Calculated properties

Formula & System & Functional & Remark & Result \\
\hline
interfacial W_Ni in NiSi(100)/Si(111) & 1.3 × 10¹⁴ atoms per square centimeter & r2SCAN & an idealized interface; this method failed its lab check & electron barrier 0.27 eV; hole barrier 0.50 eV \\
Ge substituting for Si at the ZrSi(001)/Si(111) interface & 1.95 × 10¹⁴ atoms per square centimeter & HSE06 & an idealized interface; the same calculation in r2SCAN failed its lab check & electron barrier 0.28 eV; hole barrier 0.87 eV \\
Y in place of Ti at the interface of TiSi(111) on Si(001) & 1.12×10¹⁴ per cm² & HSE06 & an idealized interface; the same calculation in r2SCAN failed its lab check & electron barrier 0.54 eV; hole barrier 0.61 eV \\
a-Ga0.8Zn0.2O1.4/InP & - & r²SCAN with hybrid band edges & a learned potential made the glass; this method failed its lab check & electron barrier 0.401 eV; hole barrier 2.91 eV \\
V3Pd on InAs(001) & - & r²SCAN with HSE06 band edges & this method failed its lab check & electron barrier -0.30 eV; hole barrier 0.55 eV \\
TiOs on InAlP2(001) & - & r²SCAN with HSE06 band edges & this method failed its lab check & electron barrier 0.97 eV; hole barrier 1.26 eV \\
Pm-3m LaCd(110) on P43212 Cu2S(100) & - & r²SCAN+rVV10 with HSE06 band edges & this method failed a lab check: a barrier's change between two metals on one substrate & electron barrier 0.477 eV; hole barrier 0.839 eV \\
H interstitial at the PtSi/Si0.5Ge0.5 interface with PtSi(110) ∥ Si0.5Ge0.5(111) & 1.25 × 10¹⁴ atoms per square centimeter & r2SCAN & another sort of site lies lower; the Fermi level reaches a band edge; an idealized interface; this method failed its lab check & electron barrier 0.67 eV; hole barrier -0.08 eV \\
trigonal Sc2C (01-11)/cubic GaP (110) Schottky contact & - & r²SCAN+rVV10 with HSE06 band edges & this method failed a lab check: a barrier's change between two metals on one substrate & electron barrier 0.67 eV; hole barrier 1.54 eV \\
W5Si3 on Si(111), with segregated Ca & - & r²SCAN with HSE06 band edges & this method failed its lab check & electron barrier 0.33 eV; hole barrier 0.79 eV \\
Ge substituting for Si at the ScSi(010)/Si(001) interface & 1.69 × 10¹⁴ atoms per square centimeter & r2SCAN & the Fermi level reaches a band edge; an idealized interface; this method failed its lab check & electron barrier -0.04 eV; hole barrier 0.82 eV \\
hexagonal La (0001)/hexagonal BaAgP (10-10) Schottky contact & - & r²SCAN+rVV10 with HSE06 band edges & this method failed a lab check: a barrier's change between two metals on one substrate & electron barrier 0.48 eV; hole barrier 0.26 eV \\
film of Sc2Sb on GaAs (110) & - & r²SCAN with HSE06 band edges & this method failed its lab check & electron barrier 0.51 eV; hole barrier 0.72 eV \\
trigonal Sb2Te (0001)/rhombohedral Al2O3 (0001) Schottky contact & - & r²SCAN+rVV10 with HSE06 band edges & this method failed a lab check: a barrier's change between two metals on one substrate & electron barrier 4.61 eV; hole barrier 3.58 eV \\
P63/mmc Co(10-10) on Pnma NdBO3(100) & - & r²SCAN+rVV10 with HSE06 band edges & this method failed a lab check: a barrier's change between two metals on one substrate; 4f levels left out & electron barrier 2.67 eV; hole barrier 3.75 eV \\
ErBi on β-Ga2O3(001) & - & r²SCAN with HSE06 band edges & this method failed its lab check; 4f levels left out & electron barrier -0.32 eV; hole barrier 4.51 eV \\
trigonal Ni2In3 (0001)/hexagonal Na3As (0001) Schottky contact & - & r²SCAN+rVV10 with HSE06 band edges & this method failed a lab check: a barrier's change between two metals on one substrate & electron barrier -0.40 eV; hole barrier 1.11 eV \\
film of CoGa3 on ZnO (000-1) & - & r²SCAN with HSE06 band edges & this method failed its lab check & electron barrier -0.09 eV; hole barrier 2.59 eV \\
tetragonal NbAs (001)/orthorhombic RuSb2 (101) Schottky contact & - & r²SCAN+rVV10 with HSE06 band edges & this method failed a lab check: a barrier's change between two metals on one substrate & electron barrier 0.14 eV; hole barrier 0.38 eV \\
film of ZrVSi on CdSe (0001) & - & r²SCAN with HSE06 band edges & this method failed its lab check & electron barrier -0.75 eV; hole barrier 2.16 eV \\
Cd (0001)–Sr-terminated orthorhombic perovskite-type SrSnO3 (010) interface & - & r²SCAN+rVV10 with HSE06 band edges & - & electron barrier 0.60 eV \\
film of Be on AlP (001) & - & r²SCAN with HSE06 band edges & this method failed a lab check: a barrier's change between two contacts on one III–V crystal; this method failed a lab check: a barrier's change between two nitrides or other such compounds on Si or Ge & electron barrier 0.43 eV; hole barrier 1.83 eV \\
film of Cr3Ge on AlSb (110) & - & r²SCAN with HSE06 band edges & this method failed its lab check & electron barrier 0.87 eV; hole barrier 0.70 eV \\
ScGe on Si(001) & - & r²SCAN with HSE06 band edges & - & electron barrier 0.0390 eV; hole barrier 1.08 eV \\